With DFT-r2SCAN, we obtain for GdAg$_8$CuHg$_{14}$Ga$_8$S$_{32}$ (P-4) (remark: the magnetic order is undecided) a total magnetic moment of 7.00 μB/formula unit.
Calculations on RbSrBr$_3$ (Cmcm) with DFT-r2SCAN yield a total magnetic moment of 0.00 μB/formula unit.
Calculations on Be3Mn4Si3O12S (P-43n) with r²SCAN+D4 (remark: in its own antiferromagnetic order) yield a total magnetization of 0.00 μB per formula unit.
Calculations on MnNi$_5$Ga$_6$ (Immm) with DFT-r2SCAN (remark: not the ground state; doubtful: it relaxed to a cell whose proportions differ from the given one's by over 8%) yield a magnetic moment per formula unit of 3.59 μB.
With DFT-r2SCAN, we obtain for Ti$_3$Co$_5$B$_2$ (P4/mbm) a net magnetic moment of 0.00 μB/formula unit.
Calculations on MnFeAl3 (Cmcm) with DFT-r2SCAN (remark: another spin order may be lower) yield a net moment per formula unit of 4.81 μB.
With HSEsol, we obtain for KLi$_2$NbS$_4$ (I-42m) a total spin moment of 0.00 μB per formula unit.
Calculations on Na$_3$Mg$_4$Sn$_4$ (Immm) with r²SCAN+rVV10 yield a total magnetic moment of 0.00 μB per formula unit.
Calculations on NpSn2F8 (C2/m) with r²SCAN+rVV10 yield a total spin moment per formula unit of 3.00 μB.
Calculations on C40 VSi2 (P6422) with PBE+D3 yield a total spin moment per formula unit of 0.00 μB.
With DFT-r2SCAN, we obtain for Ag$_7$Co$_3$ (C2/m) (remark: another spin order may be lower) a total magnetic moment of 5.73 μB/formula unit.
With r²SCAN+U, we obtain for Rb3AgPu2O9 (P-3m1) a total spin moment of 0.00 μB/formula unit.